First-principles data

interface of In₀.₆₈₇₅Ga₀.₃₁₂₅As₀.₈₇₅Sb₀.₁₂₅ with Ga₀.₇₅Al₀.₂₅Sb (substrate: InAs(001)) by HSE06 with spin–orbit coupling -> conduction-band offset (Ga0.75Al0.25Sb minus In0.6875Ga0.3125As0.875Sb0.125) 1.059 eV, calculated bandgap of Ga0.75Al0.25Sb 0.898 eV